{"compound": "C₂₀H₁₄O₂", "space_group": "P-1, no. 2", "system": "vacant C site (VC), 2i, frac. coords. 0.25 0.27 0.47, atomic μ fixed by the host's decomposition phases", "method": "r2SCAN+rVV10 with HSE06 band edges", "formation energy with Fermi level at valence band top (charge +1) [eV]": -0.22, "formation energy with Fermi level at valence band top (charge 0) [eV]": 0.04}
{"compound": "Si₂(CN₂)N₂", "space_group": "Aea2, no. 41", "system": "Si self-interstitial (Siᵢ), atomic chemical potentials pinned by the products of host decomposition", "method": "r2SCAN with HSE06 band edges", "remark": "further charges may be stable", "formation energy with Fermi level at valence band top (charge -2) [eV]": 14.43}
{"compound": "PbTi₂O₆", "space_group": "C2/m, no. 12", "system": "substitutional Cl on the O site (ClO), 4i, frac. coords. 0.35 0 0.89, atomic μ fixed by the host's decomposition phases", "method": "r2SCAN with HSE06 band edges", "remark": "further charges may be stable", "formation energy with Fermi level at valence band top (charge 0) [eV]": 2.04}
{"compound": "wurtzite ZnO", "space_group": "P6₃mc, no. 186", "system": "Na in an interstitial position (Naᵢ), at the defect's most favorable μ limit", "method": "r2SCAN with HSE06 band edges", "formation energy with Fermi level at valence band top (charge +1) [eV]": -0.75, "formation energy with Fermi level at valence band top (charge 0) [eV]": 1.74}